Q: What does DFT-r2SCAN give for Lu12BeZr10O38(SO4) (Cm, no. 8)?
A: The V/N is 15.3 A^3/atom.

Q: What does DFT-HSE06 give for Tm2S2ICl (Pmm2, no. 25) (remark: 4f levels left out)?
A: The calculated minimum direct band gap is 3.49 eV, the bandgap calculated with spin–orbit coupling (SOC) is 3.35 eV and the calculated smallest same-k valence-to-conduction gap with SOC is 3.35 eV.

Task: estimate the r2SCAN + spin-orbit coupling result for conduction-band electrons in Ag2SiSe3 (P2_1/c, no. 14).
Answer: peak thermoelectric power factor per relaxation time at 300 K 1.7 ×10¹⁰ W/(m K² s), peak thermoelectric power factor per relaxation time at 600 K 4.6 ×10¹⁰ W/(m K² s) and peak thermoelectric power factor per relaxation time at 900 K 12 ×10¹⁰ W/(m K² s)

Task: estimate the r2SCAN0 result for A-type Pr2O3 (remark: 4f levels left out).
Answer: calculated band gap Eg 6.21 eV
When it is measured, the band gap is 3.8 eV (hexagonal).

Task: estimate the DFT-HSE06 result for AuBSe2 (I-42d).
Answer: calculated direct gap Eg,dir 1.661 eV and median ħω of optical transitions 5.278 eV

Q: What does DFT-HSE06 give for NaIn2UCl6 (sodium indium uranium chloride) (R3, no. 146)?
A: The calculated band gap Eg is 2.67 eV.

Q: What does r2SCAN+D3 give for melt-quenched amorphous germanium-antimony-selenium (22.5 at.% Ge, 13 at.% Sb and 64.5 at.% Se) (remark: a learned potential made the glass)?
A: The ΔE_form is -0.193 eV atom⁻¹.

Task: estimate the r2SCAN+rVV10 result for the (011) surface plane of Rb2S5 (rubidium sulfide) (P2_12_12_1, no. 19) (terminated by Rb (out of Rb2S2), with half a layer of S, RbS2 (out of Rb2S2) and S beneath).
Answer: outward displacement of the outermost Rb atoms relative to the slab centre -0.23 angstrom